crystal & symmetry & system & functional & result \\
\hline
BaAg2RuBr8 & P-1 & - & DFT-HSE06 & computed minimum direct band gap 1.14 eV \\
SmBi2O4I & P4/mmm & p-type carriers & DFT-HSE06 & Seebeck coefficient at 300 K and a carrier concentration of 1e+18 cm⁻³ 604 uV/K; Seebeck coefficient at 300 K and a carrier concentration of 1e+19 cm⁻³ 406 uV/K; Seebeck coefficient at 300 K and a carrier concentration of 1e+20 cm⁻³ 209 uV/K; Seebeck coefficient at 300 K and a carrier concentration of 1e+21 cm⁻³ 54 uV/K \\
artroeite (PbAl(OH)2F3) & - & T = 300 K & r2SCAN+rVV10 & frequency below which phonons contribute 50% of κL in 100 nm grains 42 cm⁻¹; frequency below which phonons contribute 90% of κL in 100 nm grains 254 cm⁻¹ \\
MgCdHg2S4 & R3m & - & DFT-HSE06 & computed band gap Eg 1.26 eV \\